Simulation summary

Calculations on Na2Ga2TeSe3 in C2, no. 5 with r²SCAN+rVV10 yield a conduction-band density-of-states effective mass of 0.24 m_e, a conduction-band effective DOS at 300 K of 2.9e+18 cm^-3, an energy separation between the two lowest conduction bands of 1.08 eV, a mh* of 0.62 m_e, a mdh* of 0.64 m_e and an effective density of states for holes at T = 300 K of 1.3e+19 cm^-3. With r²SCAN+rVV10, we obtain for Y3GaSe6 in Cmc21, no. 36 a hole effective mass along the a axis of 0.26 m_e, a hole effective mass along [001] of 1.0 m_e and a b-axis hole effective mass of 37 m_e. With r2SCAN, we obtain for VNiPt4 in C2/m a Fermi-level density of states of 0.91 per eV per atom. Calculations on the (1 0 0) surface of L12 TiPd3 (outermost layer a half layer of Pd, subsurface TiPd) with r2SCAN yield a surface energy γ of 2.09 J/m^2. Calculations on LiAgPb2F6 in R-3, no. 148 with r2SCAN yield a volume per atom of 14.7 Å^3/atom. With r2SCAN, we obtain for the (010) surface of BaSi6ON8 in Imm2 (ending in 2 N over N, from the bulk band edges) a surface electron affinity of 1.40 eV. With r2SCAN, we obtain for Cd3BeS4 in P-43m, no. 215 a NLO coefficient d_powder of 8.92 pm/V, a d_max for E(2ω) ∥ E(ω) of 12.2 pm/V, a n of 2.329 and a Miller δ of 0.103 pm/V. Calculations on YPt7Ge2 in I4/mmm, no. 139 with r2SCAN yield an imaginary part of the dielectric constant due to interband transitions at 0.5 eV of 59, an imaginary part of the dielectric constant due to interband transitions at 0.75 eV of 39, an imaginary part of the dielectric constant due to interband transitions at 1 eV of 26, an imaginary part of the dielectric constant due to interband transitions at 1.25 eV of 20, an imaginary part of the dielectric constant due to interband transitions at 1.5 eV of 23 and an imaginary part of the dielectric constant due to interband transitions at 2 eV of 26. With r2SCAN, we obtain for TaWMo2 in Fm-3m, no. 225 a N(EF) including spin-orbit coupling of 0.48 per eV per atom. With r²SCAN+U, we obtain for V4Si4O13 in P-1, no. 2 a single-crystal elastic constant C11 of 264 GPa, a single-crystal elastic constant C12 of 91.0 GPa, a single-crystal elastic constant C13 of 59.4 GPa, a single-crystal elastic constant C22 of 198 GPa, a single-crystal elastic constant C23 of 85.8 GPa and a single-crystal elastic constant C33 of 208 GPa. With r2SCAN, we obtain for Hf2GaGe in P21/m, no. 11 a single-crystal elastic constant C11 of 285 GPa, a single-crystal elastic constant C12 of 66.5 GPa, a single-crystal elastic constant C13 of 87.3 GPa, a single-crystal elastic constant C22 of 244 GPa, a single-crystal elastic constant C23 of 101 GPa and a single-crystal elastic constant C33 of 210 GPa. With r²SCAN+U, we obtain for Ca2AlVO5 in Cm, no. 8 (at 600 K) a median mean free path Λ of thermal energy carriers of 3.6 nm, a v_median of heat-carrying phonons of 3.6 km/s and a κ-weighted median phonon relaxation time of 1.0 ps. Calculations on the (0 0 1) surface of BaCaGeS4 in P21/m, no. 11 (outermost layer Ba, subsurface S, from the bulk band edges) with HSE06 yield a valence band maximum below the vacuum level of 3.91 eV. Calculations on Nd3SbO7 in Cmcm, no. 63 with r2SCAN yield an energy spacing of the two uppermost valence bands of 0.06 eV. With r²SCAN+rVV10, we obtain for LiScPaSe4 in Imma, no. 74 a conduction-band density-of-states effective mass of 1.2 m_e, a conduction-band effective DOS at 300 K of 3.5e+19 cm^-3, an energy offset of the next same-spin conduction band of 0.00 eV, a mdh* of 23 m_e, an effective density of states for holes at T = 300 K of 2.7e+21 cm^-3 and an energy offset ΔE to the next same-spin valence band of 0.00 eV. With r2SCAN, we obtain for Ca2PdAuAl4 in Amm2 a resistivity × MFP, worst axis of 18.7 ×10⁻¹⁶ Ω m².